Calculated properties

Formula	Symmetry	System	Functional	Result	measured
LaInO3/LaYO3 on LaYO3(001)	-	-	a dielectric-dependent hybrid + spin-orbit coupling	ΔE_v (LaInO₃ relative to LaYO₃) 0.197 eV; calculated bandgap of LaInO₃ 4.559 eV; calculated bandgap of LaYO₃ 6.857 eV	-
NaCl-type SnSe	-	C_Se, 1-in-27 replacement	DFT (PBEsol)	cell length a 5.893 angstrom; average nearest-neighbor distance at the 6-coordinate dopant site 2.534 angstrom; relative change in volume per atom -1.984 %	-
TaNbS	P2₁/m, no. 11	(2+2) SL	HSE06+D3(BJ)	N(E) within ~0.4 eV of E_F 0.390 states/eV per atom	-
C₄₆H₄₄N₆O₂	P1̄, no. 2	-	HSE06+D3(BJ)	calculated energy band gap 1.24 eV	-
Au₃NbTe₂Se₂	Cmm2, no. 35	-	r2SCAN+rVV10	V/N 28.4 Å3/atom	-
Th₂N₂Po	I4/mmm, no. 139	-	r2SCAN meta-GGA	energy above the convex hull 0.0 meV atom⁻¹; cohesive energy of the solid 6.71 eV per atom; density 10.18 g cm⁻³; formation energy E_f calculated with spin–orbit coupling (SOC) -1.943 eV per atom	-
LaRh3BAs	Cmcm	-	r2SCAN meta-GGA	ħω_p 2.39 eV; RMS Fermi velocity 3.11 ×10⁵ m/s; product of resistivity and mean free path 28.6 ×10⁻¹⁶ Ω m²; lowest Drude plasma frequency 2.31 eV; Drude plasma energy (maximum over directions) 2.44 eV; resistivity scaling figure of merit ρλ for the best axis 25.0 ×10⁻¹⁶ Ω m²	-
C₆H₃Cl₃	C2/c, no. 15	-	G0W0+BSE	binding energy E_bind of the lowest momentum-direct exciton 1.865 eV; BSE refractive index at 589 nm 1.750	-
ZrNb₂Mo₂	Cmcm, no. 63	-	r2SCAN meta-GGA	Zr 4d contribution to N(E_F) in states per eV per Zr atom 0.84; Nb 4d contribution to N(E_F) in states per eV per Nb atom 0.82; Mo 4d contribution to N(E_F) in states per eV per Mo atom 1.05	-
Ti₂TaZnC	P4/mmm, no. 123	-	r2SCAN meta-GGA	principal EFG component V_zz at the C site -0.30 ×10²¹ V/m²; electric field gradient asymmetry η at the carbon nucleus 0.00	-
KBaGaF₆	P312, no. 149	-	r2SCAN meta-GGA	m_h* (ab plane) 32 m0; hole effective mass along the c axis 11 m0	-
cubic Ba₂MgWO₆(111)/rhombohedral CaPdF₆(011̄2)	-	-	r2SCAN+rVV10 with HSE06 band edges	ΔE_v (Ba₂MgWO₆ relative to CaPdF₆) 2.24 eV; ΔE_c (Ba₂MgWO₆ relative to CaPdF₆) 2.09 eV	-
VMoP₂	P3̄m1, no. 164	-	r2SCAN meta-GGA	principal EFG component V_zz at the V site -1.87 ×10²¹ V/m²; electric field gradient asymmetry η at the vanadium nucleus 0.00; V quadrupolar coupling constant C_Q (absolute value) 2.35 MHz; highest-frequency V NQR line 0.504 MHz; principal EFG component V_zz at the Mo site -3.62 ×10²¹ V/m²; electric field gradient asymmetry η at the molybdenum nucleus 0.00	-
Nd₃MnGaS₇	P6₃, no. 173	T/K = 300	r2SCAN meta-GGA	frequency ω at which the normalized cumulative κ_L reaches 50% 35 cm^-1; frequency ω at which the normalized cumulative κ_L reaches 90% 77 cm^-1	-
BaCuScTeS2	Cmcm	-	r2SCAN + spin-orbit coupling	r2SCAN-calculated gap including spin-orbit effects 0.44 eV	-
film of tetragonal PbBrF(001) on tetragonal PrOBr(001)	-	-	r2SCAN+rVV10	separation work 0.420 J m-2; closest atomic contact across the interface 3.50 angstrom; interface dipole potential -0.0892 eV	-
Sc₂(SO₃)₃	P6₃/m, no. 176	-	r2SCAN meta-GGA	dimensionless Fröhlich coupling strength for electrons 4.02; electron polaron binding energy 332 meV; average LO phonon energy 78 meV	-
C₁₈H₁₇FN₂O	P1̄, no. 2	-	r2SCAN+rVV10	principal EFG component V_zz at the O site 17.3 ×10²¹ V/m²; electric field gradient asymmetry η at the oxygen nucleus 0.69; O quadrupolar coupling constant C_Q (absolute value) 10.7 MHz; highest-frequency O NQR line 2.99 MHz; principal EFG component V_zz at the F site 27.2 ×10²¹ V/m²; electric field gradient asymmetry η at the fluorine nucleus 0.18	-
Fe₃GaAsTe₃	P3̄m1, no. 164	double counting: fixed, bands: r2scan, kelvin: 600, wavelength: 5000	r2SCAN+DMFT at 600 K with no U on the anions and a fixed double counting	energy gap of the paramagnetic phase in the DMFT optical-response calculation 0.0 eV; 5000 nm optical reflectivity within DMFT 71 %; absorption coefficient at a wavelength of 5000 nm from dynamical mean-field theory 15.7 per μm; DMFT optical spectral weight below 0.5 eV relative to band theory 77 %; DMFT solar absorptance of a flat surface 57 %; DMFT luminous transmittance of a 10 nm thick metallic film 41 %	-
L12 NiPt3	Pm-3m	-	HSE12s	calculated energy band gap 0.00 eV	-
TlUH2F8	P-1	-	r2SCAN+rVV10	NN H–F separation 0.96 angstrom; NN U–F separation 2.05 angstrom; NN Tl–F separation 2.77 angstrom	-
CsS₂O₄	P2₁/c, no. 14	-	r2SCAN + spin-orbit coupling	magnitude of the valence-band spin splitting 0.00 meV; k-linear spin-splitting coefficient of the valence band 0.00 eV Å; energy separation of the spin-split conduction bands 0.00 meV; spin-splitting coefficient α for conduction electrons 0.00 eV Å	-
monoclinic WO₃	P2₁/c, no. 14	-	r2SCAN meta-GGA	low-frequency dielectric constant 86.7	static permittivity = 300
SrAuAl6	P4/mmm	-	r2SCAN meta-GGA	Sr 4d contribution to N(E_F) in states per eV per Sr atom 0.17; Au 5d contribution to N(E_F) in states per eV per Au atom 0.024; Al 3p contribution to N(E_F) in states per eV per Al atom 0.19	-